Computed values

HSE06 with spin-orbit coupling where it matters, averaged at 300 K run on RaBaZnN2 [P4/nmm] finished: ⟨mh*⟩ (HSE06) = 0.94 m_e